## CaAlO₄B (space group Ccc2)
PBEsol, at the ground state's structure results
estimated energy of the trivalent cerium 5d state below the bottom of the conduction band: 0.53 eV

## AlGd₂Li₂NaSi₂O₈F₄ (space group Ibca)
r2SCAN+U, at the ground state's structure results
estimated energy of the trivalent cerium 5d state below the bottom of the conduction band: 0.69 eV

## Gd(C₂H₃O₂)₂(HCO₂)·2H₂O (space group P2₁/m)
PBEsol, at the ground state's structure results
estimated energy of the trivalent cerium 5d state below the bottom of the conduction band: 0.58 eV